Computed values

Compound & Symmetry & System & Functional & Remark & Result & expt. \\
\hline
Ba6 In3 Zn1 & P2$_{1}$/m & - & DFT-r2SCAN & - & magnetization 0.016 T; spin polarization at the Fermi level 18 % & - \\
Ca1 Cl6 K1 Rh1 & P$\bar{3}$1c & - & r²SCAN+rVV10 & - & distance to the convex hull 45 meV atom⁻¹; energy of cohesion 3.71 eV per atom; mass density 2.64 g/cm^3 & - \\
Ge2 Ho1 Ir1 & Immm & at T = 600 K & DFT-r2SCAN & metallic, and in good metals electrons carry most of the heat; the lattice part leaves out scattering by electrons, so may be too high & lattice heat conductivity 2.2 W m⁻¹ K⁻¹; κ$_{L}$ (isotopically pure) 2.2 W m⁻¹ K⁻¹; lattice thermal conductivity κ$_{L}$ for 100 nm grains 1.7 W m⁻¹ K⁻¹; thermal diffusivity α (lattice only) 1.0 mm²/s; volumetric heat capacity at constant volume 2.19 MJ/(m³ K); anharmonic phonon linewidth as a percentage of phonon frequency (weighted by heat capacity) 2.3 & - \\
Ga2 Se2 Te1 & I4$_{1}$md & interstitial tellurium, in the growth limit that most favours this defect & r²SCAN+rVV10 with HSE06 band edges & further charges may be stable & E$_{form}$ (E$_{F}$ at midgap) 1.14 eV & - \\
ordered Mg$_{0.25}$Cd$_{0.75}$Se$_{0.25}$Te$_{0.75}$ & P3m1 & (11$\bar{2}$0) slab, slab thickness = 9.0 Å & DFT-PBEsol & - & calculated E$_{g}$ (direct) 1.737 eV & - \\
SrCu2Si & R-3m & - & DFT-r2SCAN & - & atomic volume 19.5 Å³ per atom & - \\
Hf2Cu & P4/mmm & - & LDA+SOC & - & DOS near E$_{F}$ (about ±0.2 eV) 1.001 states/eV per atom & - \\
Al1 Au4 & P2$_{1}$3 & - & DFT-r2SCAN & - & bulk resistivity at room temperature 49.0 μΩ-cm & Al1 Au4 (cubic): resistivity = 37.5 μΩ cm \\
Bi4 Ni1 Pt1 & P2/m & - & r²SCAN+rVV10 & - & DOS at E$_{F}$ with SOC 0.57 per eV per atom & - \\
Y4PSe3 & Cmmm & - & DFT-r2SCAN & - & imaginary part of the dielectric constant due to interband transitions at 3 eV 2.8; imaginary part of the dielectric constant due to interband transitions at 5 eV 7.8 & - \\
Hf1 Ir1 Ru1 Sc1 & Imm2 & - & DFT (LDA) & - & DOS near E$_{F}$ (about ±0.4 eV) 0.339 states/eV per atom & - \\
Mo1 Ru8 & I4/mmm & - & MS-PBEl & doubtful: it includes the strain energy of another functional's geometry & heat of formation 0.10 eV per atom & - \\